formula & space group & system & theory & result \\
\hline
NaGaHfCl6 & P-31c & - & r2SCAN+rVV10 & E$_{hull}$ 43 meV atom⁻¹; cohesive energy (E$_{coh}$) 3.95 eV per atom; volumetric mass density 3.29 g/cm3; SOC-corrected formation energy -1.867 eV per atom \\
KCdSb & P4/nmm & holes & HSE06 + SOC & S (900 K, doping 1e+18 cm⁻³) -66 μV K⁻¹; S (900 K, doping 1e+19 cm⁻³) -30 μV K⁻¹; S (900 K, doping 1e+20 cm⁻³) 158 μV K⁻¹; S (900 K, doping 1e+21 cm⁻³) 86 μV K⁻¹ \\